rhombohedral PbNiF$_{6}$ (#148), temperature: 300 | Boltzmann equation in the hybrid HSE06 | HSE06 mean relative line width of the phonon modes at 300 K from the Peierls-Boltzmann equation: 4.03 % | relative weight of the Wigner coherence term in κ$_{lat}$ at 300 K (BTE with the HSE06 hybrid functional): 7.19 %